Simulation summary

Task: estimate the r2SCAN+rVV10 result for monoclinic InTe2 (C2/m, monoclinic).
Answer: orbital-resolved DOS at E_F for In 5s (eV⁻¹ per In atom) 0.030, orbital-resolved DOS at E_F for In 5p (eV⁻¹ per In atom) 0.012, orbital-resolved DOS at E_F for Te 5s (eV⁻¹ per Te atom) 0.002 and orbital-resolved DOS at E_F for Te 5p (eV⁻¹ per Te atom) 0.068

Q: What does PBEsol with spin–orbit coupling give for orthorhombic Au3Sc (Pmmn, orthorhombic)?
A: The superconducting transition temperature for μ* = 0.10 is 0.00 K and the superconducting transition temperature for μ* = 0.16 is 0.00 K.